DFT results

Formula, Space group, System, Functional, Remark, Result, expt.
orthorhombic V1 Zn3, Cmcm, -, r²SCAN+D3(BJ)-ATM, -, total magnetic moment per atom 0.3 μB per atom, -
Zr2CSe, R-3m, -, r²SCAN, -, V_zz(Se) 7.14 ×10²¹ V/m²; asymmetry parameter of the electric field gradient at Se 0.00, -
Ba2OsH6, Fm-3m, -, r²SCAN, -, electron effective mass m_n* (density of states) 6.9 m_0; effective conduction band density of states (300 K) 4.6e+20 cm⁻³; splitting between the lowest and second-lowest conduction bands 0.39 eV; effective mass of holes 4.6 m_0; hole DOS effective mass 9.2 m_0; valence-band effective DOS at 300 K 7e+20 cm⁻³, -
calcium difluoride, -, "neutral F monovacancy, fluorite-type, charge state 0, unpaired electrons: 1", r²SCAN, not checked against measurements, E_f relative to half a free F2 molecule 7.03 eV, -
cubic Cs2 F6 Na1 Zn1, Fm-3m, -, r²SCAN, -, lowest Γ-point phonon frequency excluding acoustic modes (imaginary reported as negative) 80.86 1/cm, -
inverse Heusler Fe2CoSi, F-43m, -, B3LYP, -, ΔE_f -0.1 eV/atom, -
monoclinic ordered BeSiSb1.5P0.5, C2, -, r²SCAN+rVV10, -, mean atomic volume 22 Å3/atom, -
"P-3m1 La2O3(0001) on Fd-3m Si(111), fit 2", -, -, r²SCAN+rVV10 with HSE06 band edges, -, valence band offset (La2O3 relative to Si) -2.26 eV; conduction band offset (La2O3 relative to Si) 1.90 eV, "the interface of Si with La2O3: valence band offset 3 eV (in size, film, XPS), conduction band offset 2.3 eV (in size, film, XPS)"
monoclinic Au1 Ca4 In1, P21/m, -, r²SCAN, -, hyperbolic window width 0.00 eV; average interband contribution to Im(ε) in the 800–2500 nm range 35, -
monoclinic ordered Mg0.75Zn0.25O, C2/m, biaxially strained by -1.5% in the (100) plane, HSE, -, calculated bandgap 5.3 eV, -
trigonal Nb2 Ru1, P-3m1, -, r²SCAN, -, mean atomic volume 16 Å3/atom, -
rhombohedral Br4 Cl3 Cs8 H1, R-3m, -, r²SCAN+rVV10, -, mean Bader atomic volume of cesium 41.1 Å3; mean Bader atomic volume of hydrogen 26.1 Å3; mean Bader atomic volume of bromine 48.0 Å3; mean Bader atomic volume of chlorine 39.5 Å3, -
tetragonal Al1 Ni1 Pd1 Pt1, I-4m2, -, r²SCAN, -, N(E_F) with SOC 0.58 per eV per atom, -
cubic Au3 Bi4 La3, I-43d, "Te dopant on a Bi site, at the chemical potential limit most favorable to the defect", r²SCAN+rVV10 with HSE06 band edges, -, midgap formation energy 0.45 eV, -
non-crystalline Mo58N33Ti9, -, -, r²SCAN, a learned potential made the glass; some cells are partly ordered; this method failed its lab check, κ_total(600 K) 8.85 W m⁻¹ K⁻¹, -
tetragonal Mn3 Ta2 Ti1, P4/mmm, -, r²SCAN + SOC, -, spin magnetization 0.08 T, -